Computed values

| Compound | Symmetry | Functional | Remark | Result |
|---|---|---|---|---|
| Ti2CuAl | P3m1 | DFT (r2SCAN) | - | conventional cell volume (4 atoms) 61.70 Å³ |
| TiMoCu | F-43m | EAM (force field) | - | conventional cell volume 231.2 Å³; number of formula units Z 4 |
| Cu16ZnGa6ZrB8S32 | I-4 | r2SCANh | - | conventional cell volume (128 atoms) 2100 Å³; volume per atom 16.41 Å³ |
| Al3InB2P2As4 | C2 | MACE-MPA-0+D3(BJ) (machine-learned potential) | - | conventional cell volume 472.8 Å³; number of formula units Z 2; volume per atom 19.70 Å³ |
| Al2TiO5 | Cmc21 | DFT (PBEsol) | - | conventional cell volume (32 atoms) 327.3 Å³ |
| NbRhPtZn | I-4m2 | DFT (PBEsol) | - | conventional cell volume (Z = 2) 117.1 Å³ |
| Ba3Mn2O5 | I213 | r2SCAN+U | - | conventional cell volume (40 atoms) 835.2 Å³ |
| CoNi5 | P-6m2 | DFT (r2SCAN) | - | conventional cell volume 63.42 Å³; number of atoms in the cell 6 |
| AlGa3N2Sb2 | P3m1 | r2SCAN-L | - | conventional cell volume (8 atoms) 154.5 Å³; volume per atom 19.32 Å³ |
| MnSn7Nb8O28 | C2 | r2SCANh | - | conventional cell volume (88 atoms) 1254 Å³ |
| HgSTe4 | Pmmn | DFT (r2SCAN) | - | conventional cell volume (12 atoms) 396.9 Å³; volume per atom 33.08 Å³ |
| B3P2As | Imm2 | DFT (PBEsol) | - | conventional cell volume 146.5 Å³; number of formula units Z 2 |
| Mo2Co3Ag | P-6m2 | HSE12 | doubtful | conventional cell volume 88.42 Å³; number of formula units Z 1 |
| Ruddlesden-Popper Sr2ZrO4 | I4/mmm | DFT (PBE) | - | conventional cell volume (14 atoms) 220.1 Å³ |
| SnSiO4 | C2221 | DFT (PBE) | - | conventional cell volume 418.8 Å³; number of atoms in the cell 24 |
| Nb6AgPd3 | Amm2 | r2SCAN+SOC | - | conventional cell volume (20 atoms) 339.9 Å³ |
| BaTiO3 | Amm2 | PET-OMat-S+D3(BJ) (machine-learned potential) | - | conventional cell volume 131.4 Å³; number of formula units Z 2 |
| IrCuZnAl | I-4m2 | DFT (r2SCAN) | - | conventional cell volume 105.4 Å³; number of atoms in the cell 8 |
| NaFeVO4 | I-4 | r2SCAN+rVV10 | - | conventional cell volume (Z = 2) 190.3 Å³ |
| Ti3TaSi8 | C222 | DFT-LDA | - | conventional cell volume (24 atoms) 327.5 Å³ |
| Cs2LiSbBr6 | Fm-3m | DFT-LDA | - | conventional cell volume 1242 Å³; number of formula units Z 4 |
| HgBe2Se3 | Cc | r2SCAN+rVV10 | - | conventional cell volume 488.2 Å³; number of atoms in the cell 24 |
| ZrNb3C4 | Pmmm | DFT (r2SCAN) | - | conventional cell volume (8 atoms) 93.23 Å³ |
| PdNi3Ge2Si2 | Pm | DFT (PBE) | - | conventional cell volume (8 atoms) 110.4 Å³ |
| Sr2Fe3As4 | P2/c | DFT (r2SCAN) | - | conventional cell volume (Z = 2) 390.8 Å³ |
| Ni4Zn3 | I4/mmm | DFT (r2SCAN) | - | conventional cell volume (Z = 2) 162.2 Å³ |
| barium zinc oxysulfide (BaZnOS) | Cmcm | DFT (PBE) | - | conventional cell volume (16 atoms) 319.4 Å³ |
| europium oxysulfate (Eu2O2(SO4)) | C2/c | DFT (r2SCAN) | - | conventional cell volume 447.8 Å³; number of formula units Z 4; volume per atom 12.44 Å³ |
| MgPt2Ga | P4/mmm | DFT (r2SCAN) | - | conventional cell volume (Z = 1) 60.56 Å³; volume per atom 15.14 Å³ |
| AgAlGe | F-43m | DFT (PBEsol) | - | conventional cell volume (12 atoms) 229.4 Å³ |
| PbZnTe2 | I4/mcm | DFT-LDA | - | conventional cell volume (16 atoms) 423.4 Å³ |
| In2SeBr6 | I4/m | PET-OMat-S (machine-learned potential) | - | conventional cell volume (18 atoms) 598.5 Å³ |